First-principles data

Q: What does r2SCAN + SOC give for electrons in Cu2CdSiSe3S (Cm) (remark: The undoped crystal's own electrons and holes change the coefficient by 10 μV/K or more up to 10¹⁸ per cm³ at 900 K, and the second set's often at heavier doping and lower temperature too. Those values hang on the gap, and on giving electrons and holes the same relaxation time. r2SCAN usually makes a gap too narrow. HSE06 gives these bands a gap of 1.64 eV)?
A: The (PF/τ)_max (300 K) is 1.5 ×10¹⁰ W/(m K² s), the (PF/τ)_max (600 K) is 4.0 ×10¹⁰ W/(m K² s) and the (PF/τ)_max (900 K) is 11 ×10¹⁰ W/(m K² s).

Q: What does r2SCAN+rVV10 give for rhombohedral Ba3AgNbS6 (R-3c)?
A: The EFG Vzz (Ag) is -2.16 ×10²¹ V/m², the quadrupole asymmetry parameter for silver is 0.00, the EFG Vzz (Ba) is -6.35 ×10²¹ V/m², the quadrupole asymmetry parameter for barium is 0.68, the magnitude of the Ba quadrupole coupling constant is 36.2 MHz and the highest NQR transition frequency for Ba is 19.4 MHz.

Q: What does r2SCAN with HSE06 band edges give for the point defect O_i in monoclinic LaSbO4 (P2_1/c)?
A: The number of unpaired electrons (q = +2) is 0.00, the number of unpaired electrons (q = +1) is 1, the number of unpaired electrons (q = 0) is 0.00 and the number of unpaired electrons (q = -2) is 0.00.

Q: What does r2SCAN+U give for monoclinic SrCoP2O7 (P2_1/c) (calculated at 600 K)?
A: The Λ_median of heat-carrying phonons is 11 nm, the thermal-conductivity-weighted median phonon group velocity is 2.8 km s⁻¹ and the median phonon scattering time for heat-carrying modes is 3.3 ps.

Q: What does DFT-r2SCAN give for orthorhombic YMgRhIn3 (Pmma)?
A: The number of 4d electrons per yttrium atom in filled states is 2.0, the occupied Y 4d band centre relative to EF is -2.13 eV, the number of 4d electrons per rhodium atom in filled states is 8.6, the occupied Rh 4d band centre relative to EF is -2.33 eV, the number of 5s electrons per indium atom in filled states is 1.1 and the occupied In 5s band centre relative to EF is -5.93 eV.

Task: estimate the r2SCAN+rVV10 result for C12H11NO4 (P-1).
Answer: conduction-band effective mass 6.30 m0

Q: What does r2SCAN+rVV10 with HSE06 band edges give for the point defect Hg_i in trigonal MgHgSe2 (P3m1) (remark: further charges may be stable)?
A: The transition level ε(0/2+) measured from the VBM is 0.86 eV and the transition level ε(0/2+) measured down from the CBM is 0.29 eV.

Q: What does DFT-r2SCAN give for Fe74B16Mo10 amorphous alloy (remark: a learned potential made the glass)?
A: The density is 7.76 g/cm³.